* BaPt(PO4)2 (001) (C2/m, no. 12), outermost layer a half-occupied layer of Ba, subsurface O, from the bulk band edges: r²SCAN surface IP 3.23 eV
* NaMgSb (001) (P4/nmm, no. 129): r²SCAN surface IP 3.24 eV
* V2O5 (001) (Pnma, no. 62): r2SCAN+rVV10 surface IP 9.09 eV
* Sr4Ga(CN2)N3 (010) (P21/c, no. 14), outermost layer a half-occupied layer of Sr, subsurface Sr, from the bulk band edges: HSE surface IP 2.47 eV
* triclinic RbNbO3 (010): r²SCAN surface IP 3.97 eV
* ordered Mg0.75Cd0.25S (110) (P-43m, no. 215), outermost layer Mg2S2, subsurface MgCdS2, from the bulk band edges: r²SCAN surface IP 6.64 eV
* Sr2Sc2O5 (Pbam), (010) surface: r²SCAN surface IP 4.80 eV
* CuHgInTe3 (010) (Cm, no. 8), t_film = 4.4 Å: HSE surface IP 5.31 eV
* HgGe2S2 (11-20) (R-3m, no. 166), t_film = 3.6 Å: r²SCAN surface IP 5.30 eV
* PbTi2O5 (011) (Pmmn, no. 59), outermost layer O, subsurface Pb, from the bulk band edges: r²SCAN surface IP 5.96 eV
* CdZn2Te3 (Cc), (101) surface, ending in Te over CdZn2Te, from the bulk band edges: HSE surface IP 5.65 eV
* C4H7N8NaO3 (10-1) (P-1, no. 2), outermost layer 2 N, subsurface Na, from the bulk band edges: r2SCAN+rVV10 surface IP 6.65 eV
* SrZnO2 (101) (Pnma, no. 62): r2SCAN+rVV10 surface IP 4.28 eV
* CaMn(CO3)2 (R-3), (10-14) surface, ending in O over O and CaMnC2O2, from the bulk band edges: r2SCAN+U surface IP 5.90 eV
* orthorhombic-I ZrO2 (Pbca), (121) surface, ending in O over 4 O, from the bulk band edges: r²SCAN surface IP 7.39 eV
* GaAl(BO3)2 (10-11) (R-3, no. 148), outermost layer a half-occupied layer of Ga, subsurface O, from the bulk band edges: r²SCAN surface IP 9.17 eV
* monazite-type YPO4 (011), outermost layer O, subsurface O and YP, from the bulk band edges: HSE surface IP 8.56 eV
* SrGaH5 (Pnma), (101) surface, ending in half a plane of H over 2 H, GaH, half a plane of H and Ga, from the bulk band edges: HSE surface IP 6.39 eV
* Li2ZnSnSe4 (I-42m), (001) surface: r2SCAN+rVV10 surface IP 4.57 eV
* Ag2MgSiSe3S (Cm), (001) surface, ending in half a plane of Ag over 2 Se, from the bulk band edges: HSE surface IP 5.37 eV
* BaCr10S16 (010) (P-1, no. 2), outermost layer 2 S, subsurface BaCr2, from the bulk band edges: HSE surface IP 6.70 eV
* ScInS3 (Cmc21), (010) surface: r2SCAN+rVV10 surface IP 6.74 eV
* Cd2ZnO3 (100) (Imm2, no. 44): r²SCAN surface IP 5.75 eV
* Ag3AsS4 (I-42m), (001) surface, ending in half a plane of Ag over 2 S, from the bulk band edges: HSE surface IP 5.84 eV
* hetaerolite (ZnMn2O4), (101)-oriented surface, outermost layer a half-occupied layer of Mn, subsurface Zn, from the bulk band edges: r2SCAN+U surface IP 4.26 eV
* Se2S (100) (C2, no. 5): r2SCAN+rVV10 surface IP 5.37 eV
* Sr(AsF6)F (P-1), (010) surface, ending in F over F, from the bulk band edges: r²SCAN surface IP 9.58 eV
* CuAlSeS (11-1) (Cc, no. 9), outermost layer S, subsurface Al, from the bulk band edges: HSE surface IP 6.11 eV
* PtS2Cl2 (C2/m), sheet, 1 layer: DFT-LDA surface IP 6.87 eV
* LaTl5Te4 (010) (C2/m, no. 12), t_film = 6.9 Å: HSE surface IP 4.52 eV
* Sr2YTaO6 (110) (I4/m, no. 87), outermost layer O, subsurface 2 Sr, from the bulk band edges: r²SCAN surface IP 4.81 eV
* La3Mn2Sb3O14 (11-20) (R-3m, no. 166), outermost layer a half-occupied layer of La2Sb2, subsurface 2 O, from the bulk band edges: HSE surface IP 4.26 eV